Computed values

According to DFT (PBEsol), MgCd$_2$PbSSe$_3$ (space group Pm) has a volume of the conventional unit cell of 221.6 Å³ and a number of atoms in the cell of 8.
At the DFT (r2SCAN) level, BaMgPd (space group Pnma) shows a unit cell volume (Z = 4) of 332.9 Å³ and a volume per atom of 27.74 Å³.
At the hybrid DFT (HSE06) level, Cu4Rh3Sb(SO4)8 (space group C2/m) shows a volume of the conventional unit cell (Z = 2) of 1326 Å³ and a volume per atom of 13.81 Å³.
According to vdW-DF-cx, SnPtSSe$_3$ (space group Pm) has a unit cell volume of 273.4 Å³, a number of formula units Z of 2 and a volume per atom of 22.78 Å³.
At the DFT-LDA level, zinc oxide shows a unit cell volume (Z = 2) of 45.75 Å³.
At the DFT (PBEsol) level, aluminum fluoride (space group Pm$\bar{3}$m) shows a unit cell volume (4 atoms) of 46.97 Å³.
At the PET-MAD-S 1.6 (machine-learned potential) level, ScSnN (space group P-6m2) shows a unit-cell volume (6 atoms) of 103.2 Å³.
According to DFT (r2SCAN), cubic ZrO2 (space group Fm-3m) has a cell volume V (12 atoms) of 131.9 Å³.
At the PET-OMat-S (machine-learned potential) level, Tl$_3$AsSe$_2$S (space group Cm) shows a conventional cell volume (14 atoms) of 432.5 Å³.
According to MS0, YTi$_2$N$_3$ (space group I4/mmm) has a cell volume V of 135.6 Å³ and a number of atoms in the cell of 12.
According to MACE-MPA-0 (machine-learned potential), LiPr$_2$O$_3$H (space group Immm) has a unit cell volume (14 atoms) of 169.1 Å³.
According to GFN1-xTB (tight binding), CSi$_4$ (space group Imma) has a volume of the conventional unit cell of 341.8 Å³, a number of formula units Z of 4 and a volume per atom of 17.09 Å³.
At the DFT (r2SCAN) level, InAuO (space group P$\bar{4}$2m) shows a unit cell volume (Z = 4) of 239.9 Å³.
According to SevenNet-0 (machine-learned potential), Ni$_4$GeSi$_3$ (space group P2$_1$/m) has a cell volume V of 200.7 Å³ and a number of formula units Z of 2.
According to DFT (r2SCAN), Sr3Ga4O9 (space group P-1) has a volume of the unit cell of 484.5 Å³, a number of atoms in the cell of 32 and a volume per atom of 15.14 Å³.
At the DFT (r2SCAN) level, Ag$_2$SiSe$_3$ (space group Imm2) shows a unit-cell volume of 296.0 Å³ and a number of formula units Z of 2.
According to vdW-DF, TiAuZnSn (space group Pmmm) has a conventional cell volume (Z = 1) of 75.96 Å³.
According to DFT (r2SCAN), Heusler Ru$_2$MnGa (remark: not the ground state) has a volume of the conventional unit cell of 211.8 Å³, a number of formula units Z of 4 and a volume per atom of 13.24 Å³.
At the r2SCAN+rVV10 level, Sr$_4$AuGa (space group P4/mmm) shows a unit-cell volume of 216.4 Å³ and a number of formula units Z of 1.
According to HSEsol, BaCaNb$_2$B$_8$ (space group Immm) has a unit cell volume (24 atoms) of 263.5 Å³ and a volume per atom of 10.98 Å³.
According to r2SCAN+rVV10, MgInGaTe$_2$Se$_2$ (space group P1) has a volume of the conventional unit cell of 208.8 Å³ and a number of formula units Z of 1.
According to optB86b-vdW, PtAl$_5$ (space group C2/m) has a cell volume V of 186.7 Å³ and a number of formula units Z of 2.
At the hybrid DFT (HSE06) level, Na7Ag5Sb4O16 (space group P2) shows a conventional cell volume of 423.8 Å³ and a number of formula units Z of 1.
At the DFT (PBEsol) level, LiTaF6 (space group Fm-3m) shows a unit-cell volume of 487.6 Å³ and a number of formula units Z of 4.
At the DFT (r2SCAN) level, C$_4$H$_4$N$_8$ (space group P2$_1$/c) shows a unit cell volume (32 atoms) of 336.0 Å³.
According to AM05, Pt3Cd (space group Pm-3m) has a volume of the unit cell (Z = 1) of 62.61 Å³.
At the DFT (r2SCAN) level, TaMo$_8$Fe (space group P4mm) shows a volume of the unit cell (10 atoms) of 155.1 Å³ and a volume per atom of 15.51 Å³.
At the SevenNet-l3i5 (machine-learned potential) level, NaRhBr$_6$ (space group R$\bar{3}$) shows a unit cell volume (hexagonal axes, 24 atoms) of 736.6 Å³ and a volume per atom of 30.69 Å³.
At the DFT (PBEsol) level, Bi$_2$SbS (space group R$\bar{3}$m) shows a unit-cell volume (hexagonal axes, Z = 3) of 330.9 Å³.
At the SevenNet-0 (machine-learned potential) level, RuFeP$_4$ (space group P2/m) shows a volume of the unit cell of 82.75 Å³, a number of atoms in the cell of 6 and a volume per atom of 13.79 Å³.
According to DFT (r2SCAN), HfNb$_2$Mo (space group F$\bar{4}$3m) has a conventional cell volume (16 atoms) of 289.0 Å³.
According to optB86b-vdW, PbFCl-type barium fluorochloride has a cell volume V of 137.8 Å³ and a number of atoms in the cell of 6.